Compound	Symmetry	Functional	Remark	Total magnetic moment [μB per formula unit]
β-GaHO2	Pmn2_1, no. 31	hybrid DFT (HSE06)	-	0.00
trigonal O6TaTi2	P312, no. 149	DFT (PBEsol)	another spin order may be lower	0.73